Computed values

Formula, Symmetry, Case, Theory, "Directionally averaged κ_L at 450 K (BTE, r2SCAN+U) [W/(m K)]", Smallest principal value of the lattice thermal conductivity tensor at 450 K from the Boltzmann transport equation with r²SCAN+U [W/(m K)], "Ratio of κ_ph along the most conductive direction to that along the least conductive (450 K, Boltzmann equation, r²SCAN+U)", Average phonon linewidth-to-frequency ratio at 450 K from the Boltzmann transport equation with r2SCAN+U [%], "Relative contribution of phonon coherences to the lattice thermal conductivity at 450 K (BTE, r2SCAN+U) [%]"
monoclinic Zn10Ni3O16, C2/m, temperature: 450, Boltzmann equation in r²SCAN+U, 1.67, 1.39, 1.45, 6.48, 53.08